Calculated properties

radium manganese bromide Ra$_2$MnBr$_6$ [P2$_1$/c]
functional: r2SCAN+U+rVV10
sizes of spin moments (with spin-orbit coupling, Mn): 4.54 μB

intermetallic V$_2$Ru$_3$In [P4/mmm]
functional: DFT (r2SCAN)
site moments (V): 0.42 μB

strontium beryllium nitride SrBe$_2$N$_2$ [I4/mcm], substitutional Mn impurity at the Be site
functional: hybrid DFT (HSE06)
transition level above valence band (+2/+1): 0.77 eV
transition level below conduction band (+2/+1): 2.30 eV
transition level above valence band (+1/0): 1.67 eV
transition level below conduction band (+1/0): 1.40 eV
transition level above valence band (0/-1): 2.83 eV
transition level below conduction band (0/-1): 0.24 eV

AuZn5 [P-62m]
functional: DFT (r2SCAN)
calculated band gap: 0.00 eV

CsKGe$_2$As$_2$ [P3m1]
functional: DFT (r2SCAN)
elastic Debye temperature: 237.4 K

BaAg$_2$SiTe$_2$Se$_2$ [C2]
functional: hybrid DFT (HSE06)
calculated least direct gap: 0.92 eV
calculated band gap with spin-orbit coupling: 0.92 eV
calculated least direct gap with spin-orbit coupling: 0.92 eV

RaPb(BO$_3$)$_2$ [R$\bar{3}$]
functional: hybrid DFT (HSE06)
calculated least direct gap: 3.85 eV
calculated band gap with spin-orbit coupling: 3.45 eV
calculated least direct gap with spin-orbit coupling: 3.86 eV

calcium hafnium nitride CaHf$_2$N$_3$ [Immm]
functional: DFT (r2SCAN)
permittivity at 633 nm (ε1): 2.8
permittivity at 633 nm (ε2): 4.7